compound, symmetry, functional, spin-phonon shift Δωs-ph at q = 0 [1/cm], lowest q = 0 optical vibrational frequency among the two magnetically ordered states [1/cm]
tetragonal Fe3O4, "P41, #76", r2SCAN+U, 19, 109